Calculated properties

compound; space group; case; method; remark; result
SrCa2As2; P-3m1; holes; r2SCAN+SOC; -; "thermopower S with 1e+18 carriers/cm³ at 300 K 524 uV/K; thermopower S with 1e+19 carriers/cm³ at 300 K 328 uV/K; thermopower S with 1e+20 carriers/cm³ at 300 K 149 uV/K; thermopower S with 1e+21 carriers/cm³ at 300 K 56 uV/K"
monoclinic Ba2GaAsN; P2_1/m, #11; -; r2SCAN+rVV10; -; bulk modulus K 48 GPa
monoclinic LiTlSrCl4; P2_1/m, #11; -; r2SCAN+rVV10; -; "average Bader volume of Li 3.3 Å3; average Bader volume of Tl 31.9 Å3; average Bader volume of Sr 18.7 Å3; average Bader volume of Cl 32.7 Å3"
Na4EuGe2S6; C2; -; r2SCAN shifted to the HSE06 gap; -; "calculated energy difference ΔE (absorption onset minus band gap) 0.07 eV; direct absorption onset at α = 10 μm⁻¹ 2.83 eV; 589 nm absorption coefficient due to k-conserving transitions 0.00 per μm; η_max of an ideal 0.5 μm thick solar cell (direct transitions only) 10.3 %"
Ni5Rh6Zn; Immm; -; r2SCAN meta-GGA; -; "μ0M 0.74 T; spin polarization at the Fermi level -49 %"
rhombohedral ScZr4B6C2; R-3m, #166; -; r2SCAN meta-GGA; -; "crystal density 5.73 g/cc; decomposition energy ΔEd (compound minus competing phases) 38 meV/atom; E_coh 7.07 eV/atom; DOS at EF 0.15 per eV per atom"
triclinic C12H8Cu3N14O6; P-1, #2; -; r2SCAN+rVV10; -; "C–H nearest-neighbor distance 1.08 Å; dNN(N–N) 1.14 Å; C–O nearest-neighbor distance 1.24 Å; O–N nearest-neighbor distance 1.33 Å; C–N nearest-neighbor distance 1.35 Å; Cu–O nearest-neighbor distance 1.91 Å"
UMnGa5; P4/mmm; -; r2SCAN meta-GGA; -; magnetic moment 0.0 Bohr magnetons per atom
monoclinic Bi3ScO6; P2_1/c, #14; -; r2SCAN meta-GGA; -; 46 component of the elastic stiffness tensor in Voigt notation -4.8 GPa
orthorhombic SrYAgSeS2; Cmcm, #63; holes; HSE06+SOC; -; maximum PF/τ at 300 K with a Seebeck coefficient of at least 100 μV/K in magnitude 7.8 ×10¹⁰ W/(m K² s)
Ba2Ag2SnAs; P-6m2; -; HSE06 hybrid DFT; -; calculated VBM–CBM gap 0.0 eV
hexagonal SrAl2Si2; P6_3/mmc, #194; -; r2SCAN meta-GGA; -; "imaginary dielectric function ε2 (interband only) at 3 eV 25; imaginary dielectric function ε2 (interband only) at 5 eV 11"
Ta2Te3; C2/m; -; PBEsol+SOC; -; intrinsic resistivity at 300 K 170 uOhm cm
tetragonal Co2FePd5; I4/mmm, #139; -; DFT (PBEsol); -; lowest q = 0 optical phonon frequency ν_opt (minus sign if imaginary) 108.3 cm-1
zinc-blende SiGe; -; C-vacancy pair (CSi–VGe), atomically ordered alloy; HSE06 hybrid DFT; "C_Si–v_Ge(-1) can rearrange into a lower defect; C_Si(0) can rearrange into a lower defect; v_Ge(-1) can rearrange into a lower defect"; association energy for C_Si[0] + V_Ge[-1] → (C_Si–V_Ge)[-1] (energy released on pairing) 0.36 eV
cubic Zr4Os2N; Fd-3m, #227; -; r2SCAN meta-GGA; -; enthalpy of formation -0.9 eV/atom
tetragonal ScIr4Ga3; P4/mmm, #123; -; r2SCAN meta-GGA; -; avg. Im ε_inter for λ from 800 to 2500 nm 28
cubic Rb2AcPuO6; Fm-3m, #225; -; r2SCAN meta-GGA; -; enthalpy of formation -2.7 eV/atom
matlockite-type strontium chloride fluoride; P4/nmm, #129; -; r2SCAN meta-GGA; -; "size of the Cl NMR quadrupolar coupling CQ 3.07 MHz; frequency of the uppermost Cl NQR line 1.54 MHz; zz component of the F electric-field-gradient tensor in its principal axis system 0.30 ×10²¹ V/m²; electric field gradient asymmetry η at the fluorine nucleus 0.00"
orthorhombic Cs2Cu2SeS; Amm2, #38; -; r2SCAN meta-GGA; -; r²SCAN bandgap excluding SOC 1.74 eV
monoclinic La2Rh2Au3; C2/m, #12; -; r2SCAN meta-GGA; -; "La-5d N(EF) per eV per La atom 0.44; La-4f N(EF) per eV per La atom 0.047; Rh-4d N(EF) per eV per Rh atom 0.41; Au-5d N(EF) per eV per Au atom 0.062"
rhombohedral VW7; R-3m, #166; -; r2SCAN meta-GGA; -; "V 3d electron count per atom (filled states) 3.9; occupied V 3d band center relative to the Fermi level -1.91 eV; W 5d electron count per atom (filled states) 4.9; occupied W 5d band center relative to the Fermi level -3.01 eV"
hexagonal GaHf3N2; P6_3/mmc, #194; -; r2SCAN meta-GGA; -; "frequency of the highest phonon mode 546 cm-1; phonon band centre 262 cm-1; Debye temperature θD from the average phonon frequency 502 K; largest gap in the phonon spectrum 234 cm-1; zero-point energy correction 48.7 meV/atom; specific heat at constant volume at 298 K 0.200 kJ/(kg K)"
amorphous P15Ge5Te47S33; -; -; r2SCAN+rVV10; "a learned potential made the glass; the alloy has partly unmixed"; "vibrational specific heat (harmonic, T = 100 K) 0.206 kJ/(kg K); vibrational specific heat (harmonic, T = 150 K) 0.245 kJ/(kg K); vibrational specific heat (harmonic, T = 200 K) 0.267 kJ/(kg K); vibrational specific heat (harmonic, T = 250 K) 0.281 kJ/(kg K); vibrational specific heat (harmonic, T = 300 K) 0.290 kJ/(kg K); vibrational specific heat (harmonic, T = 400 K) 0.301 kJ/(kg K)"
C18H24CuN12O10V2; P-1; -; r2SCAN+rVV10; -; magnetic moment 0.0 Bohr magnetons per atom
monoclinic zirconium(IV) oxide; -; C-Ti pair (CO–TiZr); r2SCAN meta-GGA; "the host may rearrange around C_O–Ti_Zr(+6); C_O–Ti_Zr(+6) may not be converged"; (+6/+4) CTL above the VBM 1.55 eV
orthorhombic AuCu3In; Imma, #74; -; DFT-LDA; doubtful: it includes the strain energy of another functional's geometry; enthalpy of formation 0.0 eV/atom
MgCl2 (0001)/hexagonal MoS2 (0001) stack; -; -; r2SCAN+rVV10 with HSE06 band edges; -; "valence band offset (MgCl2 relative to MoS2) -3.28 eV; conduction band offset (MgCl2 relative to MoS2) 2.28 eV"
thiogallate-type cadmium aluminum sulfide; -; -; r2SCAN shifted to the HSE06 gap; -; "no(589 nm) 2.25; index of refraction along c at a wavelength of 589 nm 2.23"
orthorhombic TlGeI3; Pnma, #62; neutral vacancy on the Tl sublattice (VTl), 40-atom host supercell, chemical potentials taken from the elemental phases; GAM; doubtful: it includes the strain energy of another functional's geometry; E_form 1.6 eV
orthorhombic RaBeH4; Ama2, #40; -; HSE06 hybrid DFT; -; calculated VBM–CBM gap 4.7 eV
ScMg4Ga5; P4/mmm; -; r2SCAN meta-GGA; -; "real dielectric function ε1(633 nm) -19; imaginary permittivity ε″ at 633 nm 16"